First-principles data

crystal & symmetry & functional & net magnetic moment [μB/atom] \\
\hline
Sr$_{2}$NH & R$\bar{3}$m & r²SCAN & 0.00 \\
SrPbS$_{2}$ & P4/mmm & vdW-DF-cx & 0.00 \\
KPd$_{2}$Se$_{3}$ & R$\bar{3}$m & r2SCAN+rVV10 & 0.00 \\
TlTh2Te6 & Immm & PBEsol & 0.00 \\